B2 LaTl by r2SCAN => Raman scattering efficiency of the most intense mode 0 ×10⁻⁹ per cm per sr, Raman scattering efficiency dS/dΩ summed over all modes 0 ×10⁻⁹ per cm per sr